Calculations on γ-magnesium orthosilicate (under 7.5 GPa) with vdW-DF-C09 yield a mean electron mass of 0.39 electron masses. Calculations on monoclinic ZnMgCd2SeTe3 (Pm) (SL with (m, n) = (1, 1)) with DFT (PBEsol) yield a mean electron mass of 0.08 electron masses.